First-principles data

When Ga₃InO₆ [Cm, #8] is calculated with r²SCAN+rVV10, the unit cell volume (20 atoms) is 228.2 Å³ and the volume per atom is 11.41 Å³.
When Co₃Mo₂NiPt₂ [I-4m2, #119] is calculated with PET-OMat-S (machine-learned potential), the conventional cell volume (Z = 2) is 207.6 Å³ and the volume per atom is 12.97 Å³.
When GeSi5C6 [P31m] is calculated with GFN1-xTB (tight binding), the unit cell volume is 137.6 Å³ and the number of formula units Z is 1.
When Li₄N₂Sr [I4₁/amd, #141] is calculated with HSE06, the conventional cell volume (28 atoms) is 383.0 Å³.
When Rb₂Te₄UY [P2/m, #10] is calculated with r²SCAN+rVV10, the unit cell volume (Z = 1) is 303.8 Å³.
We ran SevenNet-0 (machine-learned potential) on OTaTe [Cmmm, #65] (remark: doubtful: it relaxed to a cell whose proportions differ from the given one's by over 8%) and found that its unit-cell volume is 218.5 Å³ and its number of formula units Z is 4.
When PbSSeSn [Pmm2, #25] is calculated with LDA, the volume of the conventional unit cell is 102.5 Å³, the number of formula units Z is 1 and the volume per atom is 25.64 Å³.
We ran r2SCAN on Lu2SCl4 [P-1] and found that its unit cell volume is 399.8 Å³, its number of formula units Z is 2 and its volume per atom is 28.56 Å³.